crystal  symmetry  system  functional  result
cubic HfAu2Sn  Fm-3m, No. 225  -  PBEsol  energy of formation -0.32 eV per atom
orthorhombic RbNa8Ga3P6  Pnma, No. 62  -  r2SCAN  net moment 0.00 μB per atom
tetragonal AgAlSi  P4/nmm, No. 129  -  PET-OMAD-S (machine-learned potential)  lowest optical phonon at the zone centre (negative if imaginary) 30.63 cm⁻¹
RbNiO2  C2/m  double counting: following, kelvin: 600  PBEsol+DMFT at 600 K, paramagnetic  paramagnet's largest lasting local moment along one axis by DMFT 1.0 μB; largest instantaneous local moment along one axis by DMFT 1.38 μB